r2SCAN predicts that ZrP2O7 in Pa-3 has an EFG V_zz (Zr) of 0.51 ×10²¹ V/m², a η_Q(Zr) of 0.00, a magnitude of the Zr quadrupole coupling constant of 2.17 MHz, a Zr NQR frequency ν_NQR (highest line) of 0.650 MHz, an EFG V_zz (P) of 5.50 ×10²¹ V/m² and a η_Q(P) of 0.00.
r2SCAN predicts that intermetallic Sc5Rh4Sn in P4/mmm has an EFG V_zz (Sn) of -17.3 ×10²¹ V/m² and a η_Q(Sn) of 0.00.